{"compound": "monoclinic Sr₂GeSe₂S₂", "space_group": "No. 11", "method": "DFT-HSE06", "ε∞": 5.01, "index of refraction": 2.24, "Δn": 0.048, "electronic zero-frequency reflectivity R(0)": 0.146, "electronic polarizability αe [Å³ per formula unit]": 25.0}
{"compound": "orthorhombic NaGe₂N₃", "space_group": "No. 36", "method": "DFT-r2SCAN", "mean Na on-site force constant [N/m]": 67, "mean Ge on-site force constant [N/m]": 455, "mean N on-site force constant [N/m]": 325}
{"compound": "cubic Mg₂Al₃O₆", "space_group": "No. 217", "system": "gap: G0W0", "method": "the Bethe-Salpeter equation (on r²SCAN's bands, from G0W0's gap), with any spin-orbit correction", "excitation energy of the lowest optically active exciton, including any spin-orbit correction [eV]": 3.26}
{"compound": "Sc3Ni6Ge2", "space_group": "Im-3m", "method": "DFT-r2SCAN", "Ge 4p orbital occupancy per atom": 3.3, "occupied Ge 4p band centre relative to EF [eV]": -4.04}
{"compound": "monoclinic C₆H₁₀CdCl₄N₂", "space_group": "No. 14", "method": "r²SCAN+rVV10", "stiffness coefficient c46 [GPa]": -0.2}
{"compound": "rhombohedral TiMoS₄", "space_group": "No. 160", "method": "HSE06+D3(BJ)", "average volume per atom [Å3/atom]": 17.2}
{"compound": "monoclinic AsP₃", "space_group": "No. 6", "system": "two-dimensional structure, 3L", "method": "HSE12", "calculated lowest direct bandgap [eV]": 1.654}
{"compound": "triclinic SrZr(PO₄)₂", "space_group": "No. 2", "method": "DFT-r2SCAN", "P a-axis RMS displacement at 298 K [Å]": 0.065, "square root of the b-axis mean-square displacement of P at 298 K [Å]": 0.073, "√⟨u_c²⟩ of P at 298 K [Å]": 0.076, "O a-axis RMS displacement at 298 K [Å]": 0.097, "square root of the b-axis mean-square displacement of O at 298 K [Å]": 0.097, "√⟨u_c²⟩ of O at 298 K [Å]": 0.101}
{"compound": "tetragonal CoPt₅Sb", "space_group": "No. 123", "method": "DFT-r2SCAN", "absolute value of the nuclear quadrupole coupling constant of antimony [MHz]": 51.4, "highest pure quadrupole resonance frequency of antimony [MHz]": 15.4}
{"compound": "monoclinic Ti₆C₃N₂", "space_group": "No. 12", "method": "DFT-r2SCAN", "mean Ti on-site force constant [N/m]": 275, "mean C on-site force constant [N/m]": 274, "mean N on-site force constant [N/m]": 231}
{"compound": "monoclinic ScAgS₂", "space_group": "No. 5", "method": "DFT-r2SCAN", "conduction-band effective mass [m0]": 0.73}
{"compound": "rhombohedral CaAu₄Zn₂Al", "space_group": "No. 166", "method": "DFT-r2SCAN", "Ca 3d contribution to N(EF) in states per eV per Ca atom": 0.45, "Au 5d contribution to N(EF) in states per eV per Au atom": 0.073, "Zn 3d contribution to N(EF) in states per eV per Zn atom": 0.007, "Al 3p contribution to N(EF) in states per eV per Al atom": 0.40}
{"compound": "rhombohedral LiHoS₂", "space_group": "No. 166", "system": "mobile electrons", "method": "DFT-HSE06", "absolute Seebeck coefficient S(T = 900 K) at doping level N = 1e+18 cm⁻³ [μV/K]": -653, "absolute Seebeck coefficient S(T = 900 K) at doping level N = 1e+19 cm⁻³ [μV/K]": -455, "absolute Seebeck coefficient S(T = 900 K) at doping level N = 1e+20 cm⁻³ [μV/K]": -261, "absolute Seebeck coefficient S(T = 900 K) at doping level N = 1e+21 cm⁻³ [μV/K]": -100}
{"compound": "hydrogenated amorphous silicon, with 10% H", "system": "B atom occupying a Si site (B_Si), site-averaged, EF at the VBM, referenced to α-rhombohedral B and elemental Si", "method": "DFT-r2SCAN", "remark": "the same calculation in HSE06 failed its lab check in oxides; a learned potential made the glass", "formation energy E^f[X^q] at q = 0 [eV]": 0.83, "formation energy E^f[X^q] at q = -1 [eV]": 1.15}
{"compound": "Rb2LiYBr6 elpasolite", "space_group": "Fm-3m", "method": "DFT (LDA)", "average volume per atom [Å3/atom]": 29.9}
{"compound": "tetragonal YSi₂(001) grown on orthorhombic Sb₂Se₃(100)", "method": "r²SCAN+rVV10", "shortest interatomic distance across the interface [Å]": 2.32, "interfacial dipole [eV]": -0.34}
{"compound": "triclinic Bi₂RuO₅", "space_group": "No. 1", "method": "r²SCAN+rVV10", "maximum on-site magnetic moment [μ_B]": 0.94, "saturation magnetization [T]": 0.00, "unsigned degree of spin polarisation at EF [%]": 13}
{"compound": "monoclinic Ca₂PdSn₃", "space_group": "No. 8", "method": "DFT-r2SCAN", "CIE L*": 79, "CIELAB a* (+ red, − green)": 1, "b* value": -1, "chroma C*": 2}
{"compound": "monoclinic La₂YHfN₄", "space_group": "No. 10", "method": "DFT-r2SCAN", "absorption cross section per unit volume of a small sphere in water from 400 to 700 nm [μm²/μm³]": 9.5, "absorption cross section per unit volume of a small sphere in water from 700 to 1350 nm [μm²/μm³]": 23}
{"compound": "monoclinic Sr₂YbTaO₆", "space_group": "No. 14", "method": "DFT-r2SCAN", "EFG Vzz (Sr) [×10²¹ V/m²]": -4.57, "asymmetry parameter η of the Sr EFG tensor": 0.33, "absolute value of the nuclear quadrupole coupling constant of strontium [MHz]": 33.7, "highest pure quadrupole resonance frequency of strontium [MHz]": 5.57, "EFG Vzz (Ta) [×10²¹ V/m²]": 2.83, "asymmetry parameter η of the Ta EFG tensor": 0.69}
{"compound": "orthorhombic Ba₂CuAs₃", "space_group": "No. 69", "method": "r²SCAN+rVV10", "interband imaginary permittivity ε″ at 3 eV": 9.7, "interband imaginary permittivity ε″ at 5 eV": 6.5}
{"compound": "monoclinic MgAu₁₀", "space_group": "No. 12", "method": "DFT-r2SCAN", "worst-axis ρ0λ [×10⁻¹⁶ Ω m²]": 12.4}
{"compound": "monoclinic Ni₂Cu₂Ga", "space_group": "No. 12", "method": "DFT-r2SCAN", "bulk modulus B [GPa]": 181}
{"compound": "rhombohedral Ba₄InSnSb₂O₁₂(112̄6) surface", "space_group": "No. 166", "method": "DFT-PBEsol", "workfunction [eV]": 3.53}
{"compound": "PtAl4Si", "space_group": "R-3m", "system": "neutral Pt vacancy, 24-atom cell, from the pure elements", "method": "DFT-HSE06", "remark": "doubtful: it includes the strain energy of another functional's geometry", "E_form [eV]": 4.38}
{"compound": "TaCo4Al5", "space_group": "P4/mmm", "system": "-0.5% biaxial strain in the (001) plane", "method": "DFT-HSE06", "average volume per atom [Å3/atom]": 12.1}
{"compound": "hexagonal V₃ZnC₂", "space_group": "No. 194", "method": "DFT-r2SCAN", "remark": "metallic, and in good metals electrons carry most of the heat", "electronic thermal conductivity LσT at 300 K (Wiedemann–Franz) [W/m·K]": 19, "K/μ": 1.44, "longitudinal speed of sound [km/s]": 7.81, "sound velocity vT (shear mode) [km/s]": 4.69, "average speed of sound [km/s]": 5.19, "T_Debye [K]": 697, "minimum lattice thermal conductivity [W/m·K]": 1.9}
{"compound": "tetragonal AgCuCdGeSe₄", "space_group": "No. 82", "system": "free holes", "method": "r²SCAN+SOC", "remark": "The undoped crystal's own electrons and holes change the coefficient by 10 μV/K or more up to 10¹⁸ per cm³ at 300 K, up to 10¹⁹ at 600 K and up to 10²⁰ at 900 K, and the second set's often at heavier doping and lower temperature too. Those values, of which some even have their sign reversed, hang on the gap, and on giving electrons and holes the same relaxation time. r2SCAN usually makes a gap too narrow. HSE06 gives these bands a gap of 0.76 eV", "absolute Seebeck coefficient S(T = 600 K) at doping level N = 1e+18 cm⁻³ [μV/K]": -85, "absolute Seebeck coefficient S(T = 600 K) at doping level N = 1e+19 cm⁻³ [μV/K]": 168, "absolute Seebeck coefficient S(T = 600 K) at doping level N = 1e+20 cm⁻³ [μV/K]": 260, "absolute Seebeck coefficient S(T = 600 K) at doping level N = 1e+21 cm⁻³ [μV/K]": 121}
{"compound": "tetragonal Ni₂CuAl₄", "space_group": "No. 139", "method": "DFT-PBEsol", "calculated energy band gap [eV]": 0.00}
{"compound": "hexagonal V₄InAlC₂", "space_group": "No. 187", "method": "DFT-PBEsol", "softest optical mode frequency at q = 0 (negative if unstable) [cm^-1]": 83.77, "ρab (phonon-limited, 300 K) [μΩ-cm]": 16.71, "phonon resistivity ρph parallel to c at T = 300 K [μΩ-cm]": 40.92, "λe-ph": 0.269, "electron MFP at 300 K [nm]": 6.450}
{"compound": "monoclinic Y₆P₃TeSe₂", "space_group": "No. 12", "method": "DFT-r2SCAN", "unscreened free-electron (Drude) plasma energy [eV]": 3.94, "lowest unscreened intraband plasma energy over electric-field directions [eV]": 3.05, "ħω of the lowest plasmon [eV]": 1.72, "above-plasmon transparency window width [eV]": 0.00, "absorptance averaged over the solar spectrum in the opaque limit [%]": 59, "VLT (10 nm film) [%]": 70}
{"compound": "NiNb2O6", "space_group": "Pbcn", "method": "r²SCAN+U", "valence band effective density of states Nv at 300 K [per cm³]": 4.1e+20, "E(VB) − E(VB−1) in the spin channel of the valence-band maximum [eV]": 0.00, "absolute VBM↑–VBM↓ separation [eV]": 0.30}